K₂InAsCl₆ in R3 | HSE | computed band gap 1.6 eV